Computed values

At the r2SCAN level, SnIn4Au3Ba2 (P-4m2) shows a reflectance at 450 nm of 52 %, a reflectance at 550 nm of 54 %, a reflectance at 633 nm of 59 % and a reflectance at 650 nm of 60 %.

According to r2SCAN, VTi3C4 (Cmmm) has a plasma energy ħω_p along a of 4.5 eV, a ħω_p,b of 4.9 eV and a plasma energy along the c axis of 4.5 eV.

At the r2SCAN level, Ti6PtGa (Pm-3) shows a closest Ti–Ti contact distance of 2.47 Å, a nearest-neighbour bond length d(Ti–Pt) of 2.81 Å and a nearest-neighbour bond length d(Ti–Ga) of 2.83 Å.

According to PET-MAD-S 1.6 (machine-learned potential), InCu (P63/mmc) (at 20 GPa) has a lowest Γ-point phonon frequency excluding acoustic modes (imaginary reported as negative) of 143.2 cm^-1.

At the PBEsol level, In4Al3P5Bi2 (R3m) (on the lattice of In4Ga3P5Bi2) shows a N(E) within ~0.4 eV of EF of 0.336 states/eV per atom.

According to HSE06, La4GeBi2Se (P2/m) has a computed band gap of 0.0 eV.

At the DD-RSH-CAM with spin-orbit coupling level, orthorhombic silicon(IV) selenide (on the r2SCAN+rVV10 structure) shows a computed band gap of 3.3 eV. In the lab, SiSe2 (phase not stated) shows a band gap of 2.4 eV.

At the PET-MAD-S 1.6 (machine-learned potential) level, In6P2As3Sb (P3m1) (remark: without LO-TO splitting) shows a maximum zone-center phonon frequency (no LO-TO splitting) of 315 cm^-1.

According to r2SCAN, Pd2Sr2Ge (C2/c) has a formation energy from the elements of -0.7 eV atom⁻¹.

According to PET-OMat-S (machine-learned potential), Zr2As (I4/mmm) (on the lattice of Ti2As) has a lowest Γ-point phonon frequency excluding acoustic modes (imaginary reported as negative) of 120.5 cm^-1.

According to PBEsol+SOC, CoCu2Ba2O2S2 (I4/mmm) (at 12 GPa) has a computed band gap of 0.0 eV.

According to r2SCAN, Ti2BaF10 (C2/c) has a number of electrons in occupied 5p states per Ba atom of 6.0, a Ba 5p-band center vs. VBM (occupied states) of -8.25 eV, a number of electrons in occupied 3d states per Ti atom of 1.7, a Ti 3d-band center vs. VBM (occupied states) of -2.86 eV, a number of electrons in occupied 2p states per F atom of 5.6 and a F 2p-band center vs. VBM (occupied states) of -1.71 eV.

At the r2SCAN level, RuNiScSi2 (I-4m2) shows a nearest-neighbour bond length d(Ni–Si) of 2.31 Å, a nearest-neighbour bond length d(Ru–Si) of 2.31 Å and a nearest-neighbour bond length d(Sc–Si) of 2.97 Å.

According to r2SCAN+SOC, C3H16F7N (P6_3) has a r²SCAN energy gap with spin-orbit interaction of 8.24 eV.

At the r2SCAN with HSE06 band edges level, a V_{Ge} center in sillenite Bi12GeO20 (in the growth that favours it most) shows a formation energy (EF = Eg/2) of 1.74 eV.

According to r2SCAN with HSE06 band edges, interstitial Mg in Bi2Mg4O9 (P-3c1) (in equilibrium with the phases into which the crystal would decompose) (remark: further charges may be stable) has a formation energy (EF = Eg/2) of 0.51 eV.

At the r2SCAN level, AlPtLaGe2 (I4mm) shows a plasma energy ħω_p of 5.01 eV, a vF,rms of 7.05 ×10⁵ m/s, a ρ·λ of 14.7 ×10⁻¹⁶ Ω m², a min. plasma freq. of 4.10 eV, a ħω_p (max) of 5.41 eV and a product of bulk resistivity and mean free path (ρ0λ) along the optimal axis of 12.7 ×10⁻¹⁶ Ω m².

According to HSE06, MoCs2OBr5 (I4mm) (-1.5% biaxial strain in the (001) plane) has a largest local magnetic moment (spin contribution) of 0.480 μB, an E(ε) − E(0) of 0.689 meV per atom and an average in-plane normal stress (+ tensile, − compressive) of -0.208 GPa.

According to r2SCAN, Ga4Sb2O9 (Pbam) has a bulk modulus B of 108 GPa.

At the r2SCAN level, Zn4Au4Ca3 (Immm) shows an unscreened Drude plasma frequency ħω_p of 4.93 eV, an unscreened plasma energy (minimum over polarisation directions) of 4.54 eV, a lowest plasmon energy of 8.18 eV, a Q_LSP (−ε′/ε″) at 633 nm of 1.4, a solar absorptance αs (opaque) of 26 % and a luminous transmittance of a 10 nm thick film of 40 %.

According to vdW-DF-cx, a (0001)-oriented surface of delta-Sb2Te has a surface formation energy of 0.3 J m⁻².

According to r2SCAN, LaRhAl6 (P4/mmm) has a formation energy from the elements of -0.6 eV atom⁻¹.

According to r2SCAN, ZnRu2Cr (P4/mmm) has a product of resistivity and electron mean free path along the least favourable axis of 21.6 ×10⁻¹⁶ Ω m² and a spin polarization of the current of -5 %.

At the r2SCAN level, strontium polonide (Fm-3m) shows a phonon thermal conductivity κph in the direction where it is highest, from the Boltzmann equation with r2SCAN at room temperature of 6.29 W/(m K) and a κL/κL,bulk for a grain size of 50 nm (r2SCAN, 300 K) of 52.4 %.